BaNiPaSe4 (P21/m) was studied in r2SCAN+rVV10, where its unit-cell volume (14 atoms) equals 342.4 Å³.

Within r²SCAN, monoclinic CuGe3MgN5 (C2, No. 5) is found to have a unit cell volume of 451.2 Å³ and a number of formula units Z of 4.